Calculated properties

- Al1 B2 Ga1 N4 in Pmm2: DFT-LDA unit-cell volume (8 atoms) 82.67 Å³, volume per atom 10.33 Å³
- potassium hexachloromolybdate(IV) in Fm3̄m: DFT (PBEsol) unit-cell volume (36 atoms) 909.3 Å³
- Au1 Bi2 Cs5 in R3̄m: r²SCAN+rVV10 unit-cell volume (hexagonal axes, Z = 3) 1104 Å³, volume per atom 46.02 Å³
- C1 N2 Ti1 in P2/c: r2SCAN meta-GGA unit-cell volume (16 atoms) 162.1 Å³
- Mo3 Rh1 in Pm3̄n: PET-OMAD-S (machine-learned potential) unit-cell volume (Z = 2) 119.4 Å³
- Pd3 Rh1 in Pm3̄m: rev-vdW-DF2 unit-cell volume 59.34 Å³, number of formula units Z 1
- Al4 Ga1 Sb5 in Imm2: r2SCAN meta-GGA unit-cell volume 588.5 Å³, number of formula units Z 2, volume per atom 29.42 Å³
- thortveitite-type cadmium pyrovanadate: DFT (PBEsol) unit-cell volume 311.1 Å³, number of formula units Z 2
- Cl4 F4 K1 Rb3 in Amm2: MACE-MPA-0 (machine-learned potential) unit-cell volume 644.1 Å³, number of formula units Z 2
- Ag3 Bi1 O6 in Cmmm: r2SCAN meta-GGA unit-cell volume (Z = 2) 270.1 Å³
- Nb4 Tl1 V1 in Amm2: HSE06 hybrid DFT unit-cell volume (12 atoms) 213.8 Å³
- In4 Pb1 Pd6 Sn1 in C2/m: r2SCAN meta-GGA unit-cell volume 435.9 Å³, number of formula units Z 2